Simulation summary

Cs2Hg2ZnTe4 in Ibam, temperature: 300 by Boltzmann equation in r2SCAN+rVV10 => mean width of the phonons, as a share of their frequency, at 300 K by the Boltzmann equation in r2SCAN 26.07 %